We ran r2SCAN meta-GGA on the 121Sb nuclear gamma resonance (NGR) spectrum of Ti4CSb (C2/c, no. 15) and found that its isomer shift against InSb (Sb) is 1.70 mm/s, its quadrupole coupling (Sb) is -3.13 mm/s, its field gradient Vzz (Sb) is 7.14 ×10²¹ V/m² and its field gradient's asymmetry (Sb) is 0.62.
When the 121Sb Mössbauer spectrum of ScMg2CSb (P4/mmm) is calculated with r2SCAN meta-GGA, the isomer shift against InSb (Sb) is 1.31 mm/s, the quadrupole coupling (Sb) is 1.45 mm/s, the field gradient Vzz (Sb) is -3.30 ×10²¹ V/m² and the field gradient's asymmetry (Sb) is 0.00.
We ran r2SCAN meta-GGA on the 121Sb nuclear gamma resonance (NGR) spectrum of CuMo2SbO8 (C2/c, no. 15) and found that its isomer shift against InSb (Sb) is -5.11 mm/s, its quadrupole coupling (Sb) is 15.32 mm/s, its field gradient Vzz (Sb) is -34.9 ×10²¹ V/m² and its field gradient's asymmetry (Sb) is 0.34.
When the 121Sb nuclear gamma resonance (NGR) spectrum of Bi2SbSe3 (P-3m1, no. 164) is calculated with r²SCAN+rVV10, the isomer shift against InSb (Sb) is -2.85 mm/s, the quadrupole coupling (Sb) is 2.81 mm/s, the field gradient Vzz (Sb) is -6.40 ×10²¹ V/m² and the field gradient's asymmetry (Sb) is 0.00.
We ran r²SCAN+rVV10 on the 121Sb nuclear gamma resonance (NGR) spectrum of hexagonal GST225 (P-3m1, no. 164) and found that its isomer shift against InSb (Sb) is -6.00 mm/s, its quadrupole coupling (Sb) is -0.25 mm/s, its field gradient Vzz (Sb) is 0.58 ×10²¹ V/m² and its field gradient's asymmetry (Sb) is 0.00.
When the 121Sb Mössbauer spectrum of SnSbO4 (I41md) is calculated with r2SCAN meta-GGA, the isomer shift against InSb (Sb) is -2.00 mm/s, the quadrupole coupling (Sb) is -2.72 mm/s, the field gradient Vzz (Sb) is 6.20 ×10²¹ V/m² and the field gradient's asymmetry (Sb) is 0.02.
We ran r2SCAN meta-GGA on the 121Sb Mössbauer spectrum of In2NpSbO8 (Cmmm) and found that its isomer shift against InSb (Sb) is 8.01 mm/s, its quadrupole coupling (Sb) is 3.80 mm/s, its field gradient Vzz (Sb) is -8.66 ×10²¹ V/m² and its field gradient's asymmetry (Sb) is 0.67.
When the 121Sb nuclear gamma resonance (NGR) spectrum of CaAg5SbO6 (P-31c, no. 163) is calculated with r2SCAN meta-GGA, the isomer shift against InSb (Sb) is 7.38 mm/s, the quadrupole coupling (Sb) is 0.05 mm/s, the field gradient Vzz (Sb) is -0.119 ×10²¹ V/m² and the field gradient's asymmetry (Sb) is 0.00.